- PbLi2SSe2 (space group #36): HLE16 (remark: doubtful) mean electronic relative permittivity 5.321, long-wavelength refractive index (mean over directions) 2.307